cubic Mg4 O13 S3 (P-43m) by DFT-PBE → density 1.37 g cm⁻³, cohesive energy 4.75 eV/atom
hexagonal As3 Ce2 Na2 Rh1 (P63/mmc) by r²SCAN+rVV10 → density 5.87 g cm⁻³, signed distance to the hull of all other phases (positive above) 93 meV per atom, cohesive energy 4.28 eV/atom
orthorhombic B4 Ir3 Ru3 Th2 (Imm2) by DFT (r2SCAN) → density 14.07 g cm⁻³, signed distance to the hull of all other phases (positive above) 5 meV per atom, cohesive energy 7.11 eV/atom, DOS(EF) 0.29 per eV per atom
rhombohedral O3 Sr1 Ti1 (R-3c) by DFT (r2SCAN) → density 5.11 g cm⁻³, cohesive energy 6.45 eV/atom; vs experiment: O3 Sr1 Ti1 (Pm-3m): density 5.13 g/cm³ (specific gravity)